formula, symmetry, functional, remark, result
α-manganese sulfide, Fm-3m, AM05, -, unit cell volume (8 atoms) 199.5 Å³
CdFe2O4 spinel ferrite, -, RPBE, -, cell volume V 700.0 Å³; number of atoms in the cell 56; volume per atom 12.50 Å³
zincblende aluminum nitride, -, N12, -, volume of the conventional unit cell 80.87 Å³; number of atoms in the cell 8
CsTlRuBr6, I-4m2, PET-OMat-S (machine-learned potential), -, unit cell volume (Z = 2) 615.5 Å³
RbK2Br3, P-3m1, GGA-PBEsol, -, cell volume (Z = 1) 219.5 Å³
PtNi2In, I-4m2, GGA-PBEsol, -, cell volume (8 atoms) 110.0 Å³
Y3CoO, Pnma, r²SCAN, -, volume of the conventional unit cell 394.4 Å³; number of atoms in the cell 20; volume per atom 19.72 Å³
Fe2CoNi3, Cmmm, r²SCAN, -, unit-cell volume 131.8 Å³; number of atoms in the cell 12
CaPd2InGa, P4/nmm, r²SCAN, -, unit cell volume 203.9 Å³; number of formula units Z 2
Sc5PtAg4, P4/mmm, r²SCAN, -, cell volume (Z = 1) 194.4 Å³
Gd2Y6Rh5C12, C2/m, PBE+U, -, unit cell volume 745.5 Å³; number of formula units Z 2
Hf3Po2, I4/mmm, r2SCAN+rVV10, -, unit cell volume 263.8 Å³; number of atoms in the cell 10
B20 chromium monogermanide, P2_13, r²SCAN, doubtful, volume of the unit cell 111.1 Å³; number of formula units Z 4
ScPt2Si, Cmcm, r²SCAN, -, conventional cell volume (16 atoms) 253.9 Å³
W3MoS4Te4, P3m1, PET-OMAD-S+D3(BJ) (machine-learned potential), -, conventional cell volume (12 atoms) 234.0 Å³
PtIn2GeS5, P3_2, r2SCAN+rVV10, -, unit cell volume (Z = 6) 1134 Å³; volume per atom 21.00 Å³
BaSrCu4, Immm, PET-OMat-S (machine-learned potential), -, cell volume V 281.7 Å³; number of atoms in the cell 12
Sn2Ge3C, P3m1, MACE-MPA-0 (machine-learned potential), -, cell volume (6 atoms) 136.1 Å³
Sc8ZnCuSe2S4, C2/m, MACE-MPA-0 (machine-learned potential), -, unit-cell volume 599.2 Å³; number of atoms in the cell 32
Ga5Al3Se8, P3m1, PBE+D3(BJ), -, unit-cell volume 391.2 Å³; number of atoms in the cell 16
LuF3 (lutetium fluoride), P6_3/m, r²SCAN, -, volume of the conventional unit cell 100.8 Å³; number of atoms in the cell 8
Nb3Cu2N, P4_132, r²SCAN, -, unit cell volume (24 atoms) 326.9 Å³
α-NaAlO2, R-3m, GGA-PBEsol, -, "unit cell volume (hexagonal axes, Z = 3) 113.6 Å³"
CaIrAl, Pnma, r²SCAN, -, unit cell volume (Z = 4) 231.0 Å³